Computed values

Within r²SCAN+SOC, electrons in the conduction band of ordered In0.5Al0.5As (R3m, rhombohedral) is found to have a thermoelectric power (TEP) at 600 K with doping of 1e+18 per cubic centimetre of -284 uV/K, a thermoelectric power (TEP) at 600 K with doping of 1e+19 per cubic centimetre of -138 uV/K and a thermoelectric power (TEP) at 600 K with doping of 1e+20 per cubic centimetre of -114 uV/K.

Within HSE06+SOC, electrons in the conduction band of ScAlO3 perovskite (Pnma, orthorhombic) is found to have a thermoelectric power (TEP) at 600 K with doping of 1e+18 per cubic centimetre of -794 uV/K, a thermoelectric power (TEP) at 600 K with doping of 1e+19 per cubic centimetre of -596 uV/K, a thermoelectric power (TEP) at 600 K with doping of 1e+20 per cubic centimetre of -398 uV/K and a thermoelectric power (TEP) at 600 K with doping of 1e+21 per cubic centimetre of -204 uV/K.

Within HSE06+SOC, holes in half-Heusler LuNiBi (F-43m) is found to have a thermoelectric power (TEP) at 600 K with doping of 1e+18 per cubic centimetre of -15 uV/K, a thermoelectric power (TEP) at 600 K with doping of 1e+19 per cubic centimetre of 22 uV/K and a thermoelectric power (TEP) at 600 K with doping of 1e+20 per cubic centimetre of 108 uV/K.

Hole-type charge carriers in Cu2HgSiSe4 (Pmn2_1, orthorhombic) was studied in HSE06+SOC, where its thermoelectric power (TEP) at 600 K with doping of 1e+18 per cubic centimetre equals 613 uV/K, its thermoelectric power (TEP) at 600 K with doping of 1e+19 per cubic centimetre equals 417 uV/K, its thermoelectric power (TEP) at 600 K with doping of 1e+20 per cubic centimetre equals 236 uV/K and its thermoelectric power (TEP) at 600 K with doping of 1e+21 per cubic centimetre equals 98 uV/K.

Electrons in the conduction band of Ba(PF6)F (P-1, triclinic) was studied in r²SCAN+SOC, where its thermoelectric power (TEP) at 600 K with doping of 1e+18 per cubic centimetre equals -523 uV/K, its thermoelectric power (TEP) at 600 K with doping of 1e+19 per cubic centimetre equals -327 uV/K, its thermoelectric power (TEP) at 600 K with doping of 1e+20 per cubic centimetre equals -147 uV/K and its thermoelectric power (TEP) at 600 K with doping of 1e+21 per cubic centimetre equals -40 uV/K.

Within HSE06+SOC, holes in SrYAgTe2Se (Cmcm) is found to have a thermoelectric power (TEP) at 600 K with doping of 1e+18 per cubic centimetre of 538 uV/K, a thermoelectric power (TEP) at 600 K with doping of 1e+19 per cubic centimetre of 344 uV/K, a thermoelectric power (TEP) at 600 K with doping of 1e+20 per cubic centimetre of 171 uV/K and a thermoelectric power (TEP) at 600 K with doping of 1e+21 per cubic centimetre of 51 uV/K.

Within r²SCAN+SOC, hole-type charge carriers in CaBi2PdO6 (R3, rhombohedral) (remark: The undoped crystal's own electrons and holes change the coefficient by 10 μV/K or more up to 10¹⁸ per cm³ at 900 K, and the second set's often at heavier doping and lower temperature too. Those values hang on the gap, and on giving electrons and holes the same relaxation time. r2SCAN usually makes a gap too narrow. HSE06 gives these bands a gap of 2.23 eV) is found to have a thermoelectric power (TEP) at 600 K with doping of 1e+18 per cubic centimetre of 725 uV/K, a thermoelectric power (TEP) at 600 K with doping of 1e+19 per cubic centimetre of 527 uV/K, a thermoelectric power (TEP) at 600 K with doping of 1e+20 per cubic centimetre of 333 uV/K and a thermoelectric power (TEP) at 600 K with doping of 1e+21 per cubic centimetre of 164 uV/K.

Electrons in rock-salt RbCl (Fm-3m) was studied in r²SCAN+SOC, where its thermoelectric power (TEP) at 600 K with doping of 1e+18 per cubic centimetre equals -475 uV/K, its thermoelectric power (TEP) at 600 K with doping of 1e+19 per cubic centimetre equals -280 uV/K and its thermoelectric power (TEP) at 600 K with doping of 1e+20 per cubic centimetre equals -111 uV/K.

Hole-type charge carriers in SrTiF6 (Fm-3m, cubic) was studied in HSE06+SOC (remark: The holes are so heavy that they may hop rather than move in bands, which the calculation assumes), where its thermoelectric power (TEP) at 600 K with doping of 1e+18 per cubic centimetre equals 895 uV/K, its thermoelectric power (TEP) at 600 K with doping of 1e+19 per cubic centimetre equals 697 uV/K, its thermoelectric power (TEP) at 600 K with doping of 1e+20 per cubic centimetre equals 498 uV/K and its thermoelectric power (TEP) at 600 K with doping of 1e+21 per cubic centimetre equals 299 uV/K.

Hole-type charge carriers in PrAuSn (P6_3mc, hexagonal) was studied in r²SCAN+SOC (remark: The undoped crystal's own electrons and holes change the coefficient by 10 μV/K or more up to 10²⁰ per cm³ at 300 K, up to 10²⁰ at 600 K and up to 10²⁰ at 900 K, and the second set's often at heavier doping and lower temperature too. Those values, of which some even have their sign reversed, hang on the overlap, and on giving electrons and holes the same relaxation time. r2SCAN can close a real gap. In the DFT code and without spin-orbit coupling, HSE06 gives these bands no gap), where its thermoelectric power (TEP) at 600 K with doping of 1e+18 per cubic centimetre equals -19 uV/K, its thermoelectric power (TEP) at 600 K with doping of 1e+19 per cubic centimetre equals -19 uV/K, its thermoelectric power (TEP) at 600 K with doping of 1e+20 per cubic centimetre equals -10 uV/K and its thermoelectric power (TEP) at 600 K with doping of 1e+21 per cubic centimetre equals 27 uV/K.

Electrons in the conduction band of CaPtSi3 (I4mm, tetragonal) was studied in r²SCAN+SOC (remark: The undoped crystal's own electrons and holes change the coefficient by 10 μV/K or more up to 10²¹ per cm³ at 300 K, up to 10²¹ at 600 K and up to 10²¹ at 900 K, and the second set's often at heavier doping and lower temperature too. Those values hang on the overlap, and on giving electrons and holes the same relaxation time), where its thermoelectric power (TEP) at 600 K with doping of 1e+18 per cubic centimetre equals -2 uV/K, its thermoelectric power (TEP) at 600 K with doping of 1e+19 per cubic centimetre equals -2 uV/K, its thermoelectric power (TEP) at 600 K with doping of 1e+20 per cubic centimetre equals -2 uV/K and its thermoelectric power (TEP) at 600 K with doping of 1e+21 per cubic centimetre equals -3 uV/K.

Electrons in Li7NbO6 (R3) was studied in r²SCAN+SOC (remark: The electrons are so heavy that they may hop rather than move in bands, which the calculation assumes), where its thermoelectric power (TEP) at 600 K with doping of 1e+18 per cubic centimetre equals -839 uV/K, its thermoelectric power (TEP) at 600 K with doping of 1e+19 per cubic centimetre equals -641 uV/K, its thermoelectric power (TEP) at 600 K with doping of 1e+20 per cubic centimetre equals -442 uV/K and its thermoelectric power (TEP) at 600 K with doping of 1e+21 per cubic centimetre equals -244 uV/K.

Within r²SCAN+SOC, electrons in the conduction band of chalcopyrite AgInS2 (remark: The undoped crystal's own electrons and holes change the coefficient by 10 μV/K or more up to 10¹⁸ per cm³ at 900 K, and the second set's often at heavier doping and lower temperature too. Those values hang on the gap, and on giving electrons and holes the same relaxation time. r2SCAN usually makes a gap too narrow. HSE06 gives these bands a gap of 1.48 eV) is found to have a thermoelectric power (TEP) at 600 K with doping of 1e+18 per cubic centimetre of -336 uV/K, a thermoelectric power (TEP) at 600 K with doping of 1e+19 per cubic centimetre of -158 uV/K and a thermoelectric power (TEP) at 600 K with doping of 1e+20 per cubic centimetre of -53 uV/K.

Electrons in the conduction band of La2N2S (C2/c, monoclinic) was studied in HSE06+SOC, where its thermoelectric power (TEP) at 600 K with doping of 1e+18 per cubic centimetre equals -679 uV/K, its thermoelectric power (TEP) at 600 K with doping of 1e+19 per cubic centimetre equals -482 uV/K, its thermoelectric power (TEP) at 600 K with doping of 1e+20 per cubic centimetre equals -295 uV/K and its thermoelectric power (TEP) at 600 K with doping of 1e+21 per cubic centimetre equals -131 uV/K.

Within HSE06+SOC, hole-type charge carriers in Ba3In(BO3)3 (R-3, rhombohedral) (remark: The holes are so heavy that they may hop rather than move in bands, which the calculation assumes) is found to have a thermoelectric power (TEP) at 600 K with doping of 1e+18 per cubic centimetre of 828 uV/K, a thermoelectric power (TEP) at 600 K with doping of 1e+19 per cubic centimetre of 629 uV/K, a thermoelectric power (TEP) at 600 K with doping of 1e+20 per cubic centimetre of 431 uV/K and a thermoelectric power (TEP) at 600 K with doping of 1e+21 per cubic centimetre of 230 uV/K.

Within HSE06+SOC, electrons in the conduction band of Cu2ZnSnTeSe3 (Cm, monoclinic) is found to have a thermoelectric power (TEP) at 600 K with doping of 1e+18 per cubic centimetre of -367 uV/K, a thermoelectric power (TEP) at 600 K with doping of 1e+19 per cubic centimetre of -205 uV/K and a thermoelectric power (TEP) at 600 K with doping of 1e+20 per cubic centimetre of -95 uV/K.

Within HSE06+SOC, hole-type charge carriers in PbZr3O8 (I-42m, tetragonal) is found to have a thermoelectric power (TEP) at 600 K with doping of 1e+18 per cubic centimetre of 785 uV/K, a thermoelectric power (TEP) at 600 K with doping of 1e+19 per cubic centimetre of 587 uV/K, a thermoelectric power (TEP) at 600 K with doping of 1e+20 per cubic centimetre of 391 uV/K and a thermoelectric power (TEP) at 600 K with doping of 1e+21 per cubic centimetre of 217 uV/K.

Within HSE06+SOC, hole-type charge carriers in BaSr2AlO4F (I4/mcm, tetragonal) is found to have a thermoelectric power (TEP) at 600 K with doping of 1e+18 per cubic centimetre of 749 uV/K, a thermoelectric power (TEP) at 600 K with doping of 1e+19 per cubic centimetre of 551 uV/K, a thermoelectric power (TEP) at 600 K with doping of 1e+20 per cubic centimetre of 353 uV/K and a thermoelectric power (TEP) at 600 K with doping of 1e+21 per cubic centimetre of 163 uV/K.

Within HSE06+SOC, electrons in the conduction band of BaMg(SO4)2 (R-3, rhombohedral) is found to have a thermoelectric power (TEP) at 600 K with doping of 1e+18 per cubic centimetre of -492 uV/K, a thermoelectric power (TEP) at 600 K with doping of 1e+19 per cubic centimetre of -297 uV/K, a thermoelectric power (TEP) at 600 K with doping of 1e+20 per cubic centimetre of -126 uV/K and a thermoelectric power (TEP) at 600 K with doping of 1e+21 per cubic centimetre of -72 uV/K.

Electrons in the conduction band of LaCuW2O8 (P-1, triclinic) was studied in HSE06+SOC, where its thermoelectric power (TEP) at 600 K with doping of 1e+18 per cubic centimetre equals -738 uV/K, its thermoelectric power (TEP) at 600 K with doping of 1e+19 per cubic centimetre equals -540 uV/K, its thermoelectric power (TEP) at 600 K with doping of 1e+20 per cubic centimetre equals -341 uV/K and its thermoelectric power (TEP) at 600 K with doping of 1e+21 per cubic centimetre equals -135 uV/K.

Holes in IrSiS (P21/c) was studied in r²SCAN+SOC (remark: The undoped crystal's own electrons and holes change the coefficient by 10 μV/K or more up to 10¹⁸ per cm³ at 900 K, and the second set's often at heavier doping and lower temperature too. Those values hang on the gap, and on giving electrons and holes the same relaxation time. r2SCAN usually makes a gap too narrow. HSE06 gives these bands a gap of 1.75 eV), where its thermoelectric power (TEP) at 600 K with doping of 1e+18 per cubic centimetre equals 641 uV/K, its thermoelectric power (TEP) at 600 K with doping of 1e+19 per cubic centimetre equals 445 uV/K, its thermoelectric power (TEP) at 600 K with doping of 1e+20 per cubic centimetre equals 266 uV/K and its thermoelectric power (TEP) at 600 K with doping of 1e+21 per cubic centimetre equals 122 uV/K.

Hole-type charge carriers in AsPO5 (C2/c, monoclinic) was studied in HSE06+SOC, where its thermoelectric power (TEP) at 600 K with doping of 1e+18 per cubic centimetre equals 805 uV/K, its thermoelectric power (TEP) at 600 K with doping of 1e+19 per cubic centimetre equals 607 uV/K, its thermoelectric power (TEP) at 600 K with doping of 1e+20 per cubic centimetre equals 410 uV/K and its thermoelectric power (TEP) at 600 K with doping of 1e+21 per cubic centimetre equals 223 uV/K.

Within HSE06+SOC, holes in MgCd2ZnTe4 (I-4) is found to have a thermoelectric power (TEP) at 600 K with doping of 1e+18 per cubic centimetre of 577 uV/K, a thermoelectric power (TEP) at 600 K with doping of 1e+19 per cubic centimetre of 380 uV/K, a thermoelectric power (TEP) at 600 K with doping of 1e+20 per cubic centimetre of 193 uV/K and a thermoelectric power (TEP) at 600 K with doping of 1e+21 per cubic centimetre of 68 uV/K.

Holes in Tl2C2O4 (P21/c) was studied in r²SCAN+SOC, where its thermoelectric power (TEP) at 600 K with doping of 1e+18 per cubic centimetre equals 760 uV/K, its thermoelectric power (TEP) at 600 K with doping of 1e+19 per cubic centimetre equals 562 uV/K, its thermoelectric power (TEP) at 600 K with doping of 1e+20 per cubic centimetre equals 365 uV/K and its thermoelectric power (TEP) at 600 K with doping of 1e+21 per cubic centimetre equals 175 uV/K.